PW91 predicts that CoMo2Ni2 [I4mm, no. 107] (remark: another spin order may be lower) has a net magnetic moment of 1.68 μB/formula unit.
vdW-DF-cx predicts that HfSb2 [P4/nmm, no. 129] has a net magnetic moment of 0.00 μB/formula unit.
r2SCAN meta-GGA predicts that As2BiO8Y [I-4m2, no. 119] has a magnetic moment of 0.00 μB per formula unit.
vdW-DF-cx predicts that CrN [I4/mmm, no. 139] has a net moment per formula unit of 0.00 μB.
rev-vdW-DF2 gives CdCl2-type I2Ni [R-3m, no. 166] (remark: in its own antiferromagnetic order) a total magnetic moment of 0.00 μB per formula unit.
r2SCAN meta-GGA gives Al2Mg3Ni3 [R-3m, no. 166] a net magnetic moment of 0.00 μB/formula unit.
r2SCAN meta-GGA predicts that Ti5Ni2Zn4 [Pbam] (remark: the magnetic order is undecided) has a magnetic moment of 1.72 μB/formula unit.
r2SCAN+rVV10 predicts that Cs2F4Sn [I4mm, no. 107] has a total spin moment per formula unit of 0.00 μB.
HSE06 hybrid DFT gives FHMnO [Cmc2_1, no. 36] a net magnetic moment of 0.00 μB per formula unit.
r2SCAN meta-GGA predicts that AgCl6NaPd [P312, no. 149] has a net magnetic moment of 0.00 μB/formula unit.
r2SCAN meta-GGA predicts that Cu4Li3NiO8 [C2/m, no. 12] has a total spin moment of 2.26 μB per formula unit.
DFT (PBE) gives MnNbO4 [I41md] a magnetic moment of 0.00 μB per formula unit.
r2SCAN meta-GGA predicts that Sc4Mn4SiGe3 [Pm] (remark: not the ground state) has a total magnetic moment of 14.15 μB/formula unit.
r2SCAN meta-GGA predicts that HoPt3 [Pm-3m, no. 221] (remark: 4f moments left out) has a total magnetization of 0.00 μB per formula unit.
r2SCAN meta-GGA predicts that C2SnTa2Zr [P-3m1, no. 164] has a magnetic moment per formula unit of 0.00 μB.
r2SCAN+rVV10 gives BiSb3Se6 [P2_1/m, no. 11] a total spin moment of 0.00 μB per formula unit.
r2SCAN meta-GGA predicts that GeNb6Sb [Pm-3, no. 200] has a magnetic moment per formula unit of 0.00 μB.
rev-vdW-DF2 predicts that Br6HfTi [P-31m, no. 162] (remark: doubtful: the k-mesh, or the interpolation on it, may be too coarse; another spin order may be lower) has a magnetic moment of 0.57 μB/formula unit.
r2SCAN+rVV10 gives In2NiSn4Y2 [Cmmm, no. 65] a total spin moment of 0.00 μB/formula unit.
LDA (VWN) predicts that AuMn2O4V [Pmmm, no. 47] (remark: another spin order may be lower) has a magnetic moment of 10.53 μB/formula unit.
DFT-LDA gives CoCu3 [I4/mmm, no. 139] (remark: another spin order may be lower) a magnetic moment of 1.24 μB per formula unit.
r2SCAN meta-GGA gives MnFeCo [P21/m] a magnetic moment of 8.10 μB/formula unit.
r2SCAN+rVV10 predicts that LaBiRuO5 [Pbcn] (remark: the magnetic order is undecided) has a total magnetic moment per formula unit of 2.0 μB.
HSEsol gives Cs2HfO4 [C2/c, no. 15] a total spin moment per formula unit of 0.00 μB.